First-principles data

Compound; Symmetry; Case; Theory; Result
Sc2Se3; C2/c; at 600 K; DFT (r2SCAN); "lattice thermal conductivity along the a axis 1.8 W m⁻¹ K⁻¹; lattice thermal conductivity along the b axis 1.9 W m⁻¹ K⁻¹; lattice thermal conductivity along [001] 2.2 W m⁻¹ K⁻¹"
Zn3In2Ga4; Fmmm; -; DFT (r2SCAN); "real part ε1 of the complex permittivity for 633 nm light -47; Im(ε) at 633 nm 25"
Sn3GeO8; P-4m2; -1% biaxial strain in the (110) plane; r²SCAN+D3(BJ)-ATM; static εr 14.7
distorted perovskite SrHfS3; -; Nb substitutional on Hf; DD-RSH-CAM; "(0/+) donor level above the valence band 1.44 eV; (0/+) donor level below the conduction band 1.15 eV; (-/0) acceptor level above the valence band 1.88 eV; (-/0) acceptor level below the conduction band 0.71 eV; (2-/-) double acceptor level above the valence band 2.36 eV; (2-/-) double acceptor level below the conduction band 0.22 eV"